First-principles data

[PET-OMAD-S+D3(BJ) (machine-learned potential)] GeP (C2/m): formation energy = -0.03 eV per atom; vs experiment: formation enthalpy = -21 kJ/mol (298.15 K)
[r2SCAN+rVV10] CoSbS3 (Pnma): formation energy = -0.40 eV per atom